At the r2SCAN, Reuss's bound at 300 K level, Zr4Ni4Pb3Bi (space group P-43m) shows a bulk modulus (Reuss bound) at 300 K calculated with r²SCAN of 117 GPa.

At the r2SCAN, Reuss's bound at 300 K level, FHSr (space group #189) shows a bulk modulus (Reuss bound) at 300 K calculated with r²SCAN of 52 GPa.